Computed values

According to RPA+ on r2SCAN's orbitals, Br interstitial migration in 3C-silicon carbide (singly negative) (remark: The final single points moved r2SCAN's barrier by -0.14 eV, so it depends on the k-points, or on which electronic state a run finds; r2SCAN's gap at that k-point is only 0.42 eV in one structure, and the RPA is unsure at small gaps; this method missed its lab check) has a migration energy E_m for 3D transport of 1.21 eV.

According to r2SCAN, diffusion of the Te_As-V_As complex in zincblende gallium arsenide (doubly positive) (remark: The guest and the vacancy have formal charges of one sign, so they may repel, and be kept together only by the definition; The lowest form's or the saddle's largest moves, in the smaller cell and then in HSE06, add up to over 0.8 Å, so HSE06's value is less sure; this method missed its lab check) has a migration energy E_m for 3D transport of 2.77 eV.

At the HSE06 level, Cl migration by the interstitial mechanism in Ga2O3 (C2/m) (β-phase, charge -1) shows a [0 1 0] migration barrier of 0.24 eV.